{"formula": "BaCu2SnGe", "sg": "P4/nmm", "xc": "DFT-r2SCAN", "dNN(Cu–Ge) [Å]": 2.55, "dNN(Cu–Sn) [Å]": 2.74, "dNN(Ba–Cu) [Å]": 3.34}
{"formula": "BaSiO3", "sg": "R-3m", "case": "interstitial Si", "xc": "r²SCAN with HSE06 band edges", "remark": "further charges may be stable", "ZPL position for electron capture by a center of charge +4 [eV]": 3.49, "Franck-Condon shift dFC for capture of an electron by a center of charge +4 [eV]": 2.13, "mean phonon energy ħω for electron capture at q = +4 [meV]": 75, "lower limit of the Huang-Rhys parameter for electron capture at q = +4": 28.4, "photoluminescence peak energy for radiative recombination of a conduction-band electron with the defect in charge state +4 [eV]": 1.35}
{"formula": "Zr4ON3", "sg": "Pm-3m", "xc": "DFT-PBEsol", "elastic shear modulus [GPa]": 139, "Young's modulus [GPa]": 355}
{"formula": "Na2YInI6", "sg": "R3", "case": "neutral Na vacancy (site 2 of 2), 30-atom cell, from the pure elements", "xc": "MS2", "remark": "doubtful: it includes the strain energy of another functional's geometry", "defect formation enthalpy ΔHf [eV]": 2.79}
{"formula": "CaLaNi2As2", "sg": "P-3m1", "xc": "DFT-r2SCAN", "plasma frequency [eV]": 3.34, "rms electron group velocity at EF [×10⁵ m/s]": 5.53, "interconnect figure of merit ρλ [×10⁻¹⁶ Ω m²]": 25.0, "minimum plasma energy ħω_p [eV]": 0.55, "Drude plasma energy (maximum over directions) [eV]": 4.07, "ρ0λ along the best axis [×10⁻¹⁶ Ω m²]": 16.8}
{"formula": "Mg8IrAg2", "sg": "C2/m", "xc": "DFT-r2SCAN", "unscreened free-carrier plasma energy ħω_p [eV]": 5.45, "lowest of the three principal unscreened plasma energies [eV]": 4.54, "lowest plasmon energy ħω_pl [eV]": 11.06, "localised surface plasmon Q factor (−ε1/ε2) for 633 nm light": 0.55, "solar absorptance at zero transmittance [%]": 26, "T_lum (film thickness 10 nm) [%]": 24}
{"formula": "BaSb", "sg": "P-6m2", "xc": "r²SCAN+rVV10 and r²SCAN", "remark": "signs depend on the cell's orientation", "d22 coefficient [pC/N]": -3.5}
{"formula": "PbHgTc2O8", "sg": "R-3m", "xc": "DFT-r2SCAN", "electric field gradient Vzz at Pb [×10²¹ V/m²]": -9.11, "Pb quadrupolar asymmetry parameter ηQ": 0.01, "electric field gradient Vzz at Tc [×10²¹ V/m²]": 7.32, "Tc quadrupolar asymmetry parameter ηQ": 0.00, "unsigned quadrupole coupling constant (QCC) of Tc [MHz]": 22.8, "highest-frequency Tc NQR line [MHz]": 3.81}
{"formula": "K6CoSe4", "sg": "P6_3mc", "xc": "r²SCAN+rVV10", "K 3p orbital occupancy per atom": 6.0, "mean energy of the filled potassium 3p states measured from the valence band edge [eV]": -13.97, "Co 3d orbital occupancy per atom": 7.5, "mean energy of the filled cobalt 3d states measured from the valence band edge [eV]": -2.11, "Se 4p orbital occupancy per atom": 5.3, "mean energy of the filled selenium 4p states measured from the valence band edge [eV]": -1.44}
{"formula": "Ca3PbSe4", "sg": "Pmmm", "case": "(102) facet", "xc": "DFT-r2SCAN", "surface formation energy [J/m2]": 0.38}
{"formula": "Hf4GaC2Te", "sg": "P-6m2", "xc": "DFT-r2SCAN", "ρλ figure of merit along the worst transport axis [×10⁻¹⁶ Ω m²]": 73.2}
{"formula": "kesterite copper zinc germanium sulfide", "xc": "r²SCAN+SOC", "remark": "The undoped crystal's own electrons and holes change the coefficient by 10 μV/K or more up to 10¹⁸ per cm³ at 900 K, and the second set's often at heavier doping and lower temperature too. Those values hang on the gap, and on giving electrons and holes the same relaxation time. r2SCAN usually makes a gap too narrow. HSE06 gives these bands a gap of 1.91 eV", "Seebeck coefficient along a at zero doping and T = 600 K [μV/K]": -526, "Seebeck coefficient along a at zero doping and T = 900 K [μV/K]": -329, "Sc (undoped, 600 K) [μV/K]": -439, "Sc (undoped, 900 K) [μV/K]": -199}